Formula; Symmetry; System; Theory; Remark; Result
Cl6GaNa2Ti; No. 1; -; r2SCAN+U+rVV10; -; "electron mass (at 14° from c) 3.6 m_e; electron mass (at 16° from the normal to the ac plane) 8.4 m_e; electron mass (at 22° from the normal to the bc plane) 12 m_e"
AgInSnZr; No. 47; -; DFT-r2SCAN; -; "plasma frequency 5.00 eV; rms Fermi velocity 7.56 ×10⁵ m/s; resistivity times mean free path 16.1 ×10⁻¹⁶ Ω m²; lowest plasma frequency 4.50 eV; highest plasma frequency 5.79 eV; resistivity times mean free path along best axis 12.8 ×10⁻¹⁶ Ω m²"
CdIn4P4S; No. 160; free carriers (electrons); r2SCAN + spin-orbit coupling; -; "Seebeck coefficient at 300 K (doping 1e+18 per cm³) -196 μV/K; Seebeck coefficient at 300 K (doping 1e+19 per cm³) -64 μV/K"
Pt(001) on Mg2SiO4(100) (olivine structure); -; -; r2SCAN+rVV10; this method failed a lab check: a work of adhesion's change between two substrates; "work of separation 1.08 J/m²; work of adhesion (at most twice the metal's surface energy) 1.08 J/m²; contact angle 125 degrees"
Ca4Mg3H14; P-62m; -; DFT-r2SCAN; -; "elastic constant (C11) 93.2 GPa; elastic constant (C12) 24.5 GPa; elastic constant (C13) 32.1 GPa; elastic constant (C33) 86.6 GPa; elastic constant (C44) 40.5 GPa"
CuPd4Se8; No. 216; -; DFT-r2SCAN; -; "plasma frequency 2.58 eV; rms Fermi velocity 3.75 ×10⁵ m/s; resistivity times mean free path 28.1 ×10⁻¹⁶ Ω m²"
Hf2GaSi; P21/m; -; DFT-r2SCAN; -; "electrons per atom (filled shells, Hf 5d) 3.2; band centre from the Fermi level (filled shells, Hf 5d) -2.25 eV; electrons per atom (filled shells, Ga 4s) 1.0; band centre from the Fermi level (filled shells, Ga 4s) -7.28 eV; electrons per atom (filled shells, Ga 4p) 2.4; band centre from the Fermi level (filled shells, Ga 4p) -3.31 eV"
As2Cd2Sr; No. 164; free carriers (electrons); HSE06 + spin-orbit coupling; -; "Seebeck coefficient at 900 K (doping 1e+18 per cm³) -407 μV/K; Seebeck coefficient at 900 K (doping 1e+19 per cm³) -238 μV/K; Seebeck coefficient at 900 K (doping 1e+20 per cm³) -121 μV/K"
CuSrTbTe3; No. 63; -; r2SCAN+rVV10 shifted to the HSE06 gap; -; "refractive index at long wavelengths 2.87; electronic permittivity 8.26; refractive index at 589 nm 3.32; birefringence at long wavelengths 0.078; birefringence at 589 nm 0.058; onset of direct absorption at 1 per μm 1.79 eV"
Br6InU; No. 12; -; r2SCAN+rVV10; -; net magnetic moment 0.0 μB per atom
N3O2Zr8; No. 12; -; DFT-r2SCAN; -; calculated band gap 0.0 eV
SiSn2Ti6; No. 189; -; DFT-r2SCAN; -; "field gradient Vzz (Sn) 14.5 ×10²¹ V/m²; field gradient's asymmetry (Sn) 0.00; field gradient Vzz (Si) -1.76 ×10²¹ V/m²; field gradient's asymmetry (Si) 0.00"
Sb(0001) deposited on MgWO4(−111) (wolframite type); -; -; r2SCAN+rVV10; -; spacing 2.35 Å
Cl8Co2PbTl; No. 148; -; DFT-HSE06; -; "sizes of the largest moments within atomic spheres (Co) 2.63 μB; sizes of the largest moments within atomic spheres (Cl) 0.12 μB; sizes of the largest moments within atomic spheres (Pb) 0.12 μB"
6H-perovskite Ba3MgO9Sb2; -; -; B3LYP; of the electrons alone, at long wavelengths; "refractive index 1.88; birefringence 0.0333"
Ba3I2Si; No. 70; -; r2SCAN+rVV10 shifted to the HSE06 gap; -; "calculated onset above band gap 0.14 eV; onset of direct absorption at 10 per μm 1.23 eV; direct absorption at 589 nm 19 per μm; efficiency of an ideal solar cell 0.5 μm thick by direct absorption 17.0 %"